First-principles data

[PBE] cubic Li2PtGa in #216: unit cell volume (Z = 4) = 223.1 Å³, volume per atom = 13.95 Å³
[PBEsol] BaPbSn2O6 in Fm-3m: unit cell volume = 553.5 Å³, number of formula units Z = 4